Simulation summary

Q: What does DFT-r2SCAN give for Li4Ir3SnC (P63)?
A: The unit-cell volume (Z = 2) is 254.3 Å³.

Task: estimate the WC result for 3R delafossite CuYO2.
Answer: unit-cell volume (hexagonal axes) 181.3 Å³ and number of atoms in the cell 12

Q: What does DFT-r2SCAN give for Na2TaSbO6 (P21/m)?
A: The unit-cell volume is 230.2 Å³ and the number of atoms in the cell is 20.

Task: estimate the DFT-r2SCAN result for TlLuCl6 (R-3).
Answer: unit-cell volume (hexagonal axes, Z = 3) 636.5 Å³

Task: estimate the DFT-r2SCAN result for rhombohedral ZnRh2Sr (R-3m, No. 166).
Answer: unit-cell volume (hexagonal axes, 12 atoms) 266.0 Å³

Task: estimate the DFT-r2SCAN result for rhombohedral GaTiBr6 (R-3, No. 148).
Answer: unit-cell volume (hexagonal axes) 646.6 Å³ and number of atoms in the cell 24

Task: estimate the DFT-r2SCAN result for HfW2O6 (P21/c).
Answer: unit-cell volume (18 atoms) 208.8 Å³

Task: estimate the rVV10 result for monoclinic As4Sb2STe8 (C2/m, No. 12).
Answer: unit-cell volume 906.9 Å³ and number of atoms in the cell 30